At the Tersoff (force field) level, Ge5Si9 (space group R3m) (uniaxially strained by +1.5% along [0001], zero transverse strain) shows a total energy per atom referenced to zero strain of 2.596 meV per atom and a longitudinal stress in uniaxial tension (+) or compression (−) of 2.626 GPa.